Calculated properties

Pb3O4 (space group Pbam) was studied in HSE06 with spin-orbit coupling, where its excess of the least direct gap over the band gap by HSE06 with spin-orbit coupling equals 0.72 eV and its narrowing of HSE06's band gap by spin-orbit coupling equals 0.05 eV.

a CaTiO3(001)/InGaP2(100) [zincblende (110)] junction was studied in r²SCAN+rVV10, where its work of separation equals 1.27 J/m², its shortest distance across equals 1.97 Å and its interface dipole equals -2.00 eV.

Y6CN2S3 (space group C2/m) was studied in r2SCAN, where its elastic constant (C46) equals 16.8 GPa.

Within r²SCAN+rVV10, Tl2Hg2Se2S (space group P-1) is found to have a field gradient Vzz (Tl) of 16.8 ×10²¹ V/m², a field gradient's asymmetry (Tl) of 0.60, a field gradient Vzz (Se) of -19.5 ×10²¹ V/m², a field gradient's asymmetry (Se) of 0.86, a field gradient Vzz (S) of 11.4 ×10²¹ V/m² and a field gradient's asymmetry (S) of 0.26.

Within r²SCAN+rVV10, CsHgPaBr6 (space group P-31c) is found to have an electrons per atom (filled shells, Cs 5p) of 6.0, a band centre from the valence band top (filled shells, Cs 5p) of -8.02 eV, an electrons per atom (filled shells, Hg 5d) of 10, a band centre from the valence band top (filled shells, Hg 5d) of -4.17 eV, an electrons per atom (filled shells, Pa 6d) of 2.6 and an electrons per atom (filled shells, Pa 5f) of 1.6.

Within r²SCAN+rVV10, Ag2BeSnSe4 (space group I-4) is found to have a gap slope with pressure of 34.7 meV/GPa, a computed gap slope with log volume of -2.06 eV, a computed least direct gap slope with log volume of -2.06 eV and a hydrostatic bulk modulus of 59.3 GPa.

Mg2Zn3CdS2Se4 (space group P1) (-4.5% biaxial (100) strain at constant perpendicular cell length) was studied in r2SCAN, where its lowest optical phonon at the zone centre (negative if imaginary) equals 41.61 cm⁻¹.

Within PBEsol, Pb5Sn2Se7 (space group Immm) (ordered, space group Immm, 29% unlike pairs) is found to have an energy relative to the Immm order with 43% unlike pairs of -0.051 meV/atom.

Within r²SCANh, Cu8Cd15BeIn8S32 (space group P-4) is found to have a formation energy of -0.8 eV/atom.

FePd6Ga (space group P4/mmm) was studied in r2SCAN, where its net magnetic moment equals 0.6 μB/atom.

a film of Zr5Ge3 on Ge(100) was studied in r2SCAN, where its interface energy equals 0.55 J/m².

Within r²SCAN+rVV10, an In7AlAs8(30-2) slab (space group C2) is found to have a surface energy of 0.7 J/m2.

a Na4BaGe2Si10B2O30(01-1) slab (space group P-1) was studied in r2SCAN (remark: may be polar), where its surface energy equals 1.2 J/m2.

The N_Sb defect in Ba2AgSb (space group Fm-3m) (at the defect's most favorable μ limit) was studied in r²SCAN+rVV10 with HSE06 band edges, where its formation energy with Fermi level in mid gap equals 2.18 eV.

Within r²SCAN+rVV10, LaIn3Se6 (space group P21/m) is found to have a bulk over shear modulus of 2.68, a longitudinal sound speed of 3.80 km/s, a transverse sound speed of 1.90 km/s, a mean sound speed of 2.13 km/s, a Debye temperature of 215 K and a minimum lattice thermal conductivity of 0.49 W/(m K).

Within r2SCAN, TiPt2Zn (space group I4/mmm) is found to have a volume of 15 Å³/atom.

Within r²SCAN+rVV10, C8H6Br2Cl2CuN4 (space group P21/c) is found to have a net magnetic moment of 0.0 μB/atom.

Ba2AuGa3Sn4 (space group P-4m2) was studied in r2SCAN, where its bulk modulus equals 50 GPa.

Ca2CuO3 (space group Immm) was studied in PBE0, where its isotropic shear modulus equals 69.2 GPa, its isotropic Young's modulus equals 175 GPa, its isotropic Poisson's ratio equals 0.263, its elastic constant C11 equals 192 GPa, its elastic constant C12 equals 34.7 GPa and its elastic constant C13 equals 45.0 GPa.

Within r2SCAN, ScZn3 (space group Cmcm) is found to have a field gradient Vzz (Sc) of -1.80 ×10²¹ V/m², a field gradient's asymmetry (Sc) of 0.11, a quadrupole coupling size (Sc) of 9.57 MHz and a highest NQR line (Sc) of 2.05 MHz.

Within r²SCAN+U+rVV10, ZnCo(TeO3)Br2 (space group Pccn) is found to have an exfoliation energy of 16.9 meV/Å², an exfoliation energy of 43 meV/atom, a layer ionisation energy of 7.04 eV and a layer electron affinity of 3.57 eV.

CsAsBrF3 (space group P-1) was studied in r2SCAN, where its electrons per atom (filled shells, Br 4p) equals 5.6, its band centre from the valence band top (filled shells, Br 4p) equals -0.52 eV, its electrons per atom (filled shells, F 2p) equals 5.6 and its band centre from the valence band top (filled shells, F 2p) equals -4.60 eV.

ZnS (space group P3m1) was studied in r2SCAN, where its electron mass (in the ab plane) equals 0.21 m_e and its electron mass (along c) equals 0.19 m_e. As measured, ZnS (wurtzite, P63mc) has an electron mass of 0.28 m_e (in the basal plane) and an electron mass of 0.28 m_e (along c).

Within r²SCAN+rVV10, Ba(110) bonded to orthorhombic perovskite-type LaScO3(100) is found to have a spacing of 2.46 Å.